Simulation summary

compound	space group	method	remark	E_f [eV per atom]	measured
Zr2AlC MAX phase	P63/mmc	optB86b-vdW	doubtful: it includes the strain energy of another functional's geometry	-0.73	-
CoAu3In4	P-3m1	DFT-r2SCAN	-	-0.14	-
Li2AgIn	F-43m	DFT-r2SCAN	-	-0.31	-
alpha-MoO3	Pnma	SCAN	-	-2.06	formation enthalpy = -745.17 kJ/mol (orthorhombic, 298.15 K, combustion calorimetry)
gadolinium dicarbide	I4/mmm	PBE+D3	-	-0.21	formation enthalpy = -101.2 kJ/mol (298 K, solid-state galvanic cell)
SrY4Te5	R-3m	DFT-PBEsol	-	-1.44	-
Ta3NbAsN3	Cm	MS1	doubtful: it includes the strain energy of another functional's geometry	-0.67	-
LaNiSnGe2	I4mm	rMS-RPBEl	doubtful: it includes the strain energy of another functional's geometry	-0.61	-
Cr4AgZnSe8	F-43m	TPSS	doubtful: it includes the strain energy of another functional's geometry	-0.52	-
YSbSe3	R-3	r²SCAN+rVV10	-	-1.15	-
strontium indate	P21/m	DFT-HSE06	-	-1.97	-
K2PdP2	Cmcm	r²SCAN+rVV10	-	-0.41	-